Calculations on AlRuNb (Amm2) with PET-MAD-S 1.6 (machine-learned potential) yield a conventional cell volume (Z = 8) of 370.9 Å³.
Calculations on ZnNiCoGe (F-43m) with GGA-PBEsol yield a conventional cell volume of 184.9 Å³, a number of formula units Z of 4 and a volume per atom of 11.55 Å³.
Calculations on AuCu4 (I4/m) with EAM (force field) yield a conventional cell volume (10 atoms) of 129.1 Å³.
With GGA-PBEsol, we obtain for Sc3Y2 (I4/mmm) a conventional cell volume (10 atoms) of 263.9 Å³.
With r²SCAN+U+rVV10, we obtain for CrInBr2Cl (P4/mmm) a conventional cell volume of 133.2 Å³, a number of formula units Z of 1 and a volume per atom of 26.65 Å³.
Calculations on CuAuPt4 (P4/mmm) with r2SCAN meta-GGA yield a conventional cell volume (Z = 1) of 90.14 Å³ and a volume per atom of 15.02 Å³.
With optB88-vdW, we obtain for Ga2O3 (Pbcn) a conventional cell volume (Z = 4) of 194.2 Å³.
Calculations on CdKSb (P63mc) with DFT-LDA yield a conventional cell volume of 219.6 Å³ and a number of formula units Z of 2.
Calculations on TiZrSrBaO6 (Pmmm) with PET-OMat-S (machine-learned potential) yield a conventional cell volume of 137.7 Å³, a number of atoms in the cell of 10 and a volume per atom of 13.77 Å³.
With HSEsol, we obtain for Au2CsAs (Fd-3m) a conventional cell volume (32 atoms) of 1332 Å³ and a volume per atom of 41.64 Å³.
With r2SCAN meta-GGA, we obtain for SnGe2 (Cmc21) a conventional cell volume (Z = 8) of 639.4 Å³.
Calculations on Ag2H6As2IBr (Pm) with optB88-vdW yield a conventional cell volume (Z = 1) of 226.9 Å³.
With MACE-MPA-0 (machine-learned potential), we obtain for SnTiBa2O6 (Fm-3m) a conventional cell volume (Z = 4) of 550.7 Å³.
With PET-OMat-S (machine-learned potential), we obtain for Ga2Cu2SeTe3 (C2) a conventional cell volume (16 atoms) of 427.7 Å³.
Calculations on calcium ferrite-type strontium indate with r²SCAN+rVV10 yield a conventional cell volume (Z = 4) of 368.2 Å³.
With r²SCAN+rVV10, we obtain for Bi3Dy4Te (I4/mmm) a conventional cell volume of 485.3 Å³, a number of formula units Z of 2 and a volume per atom of 30.33 Å³.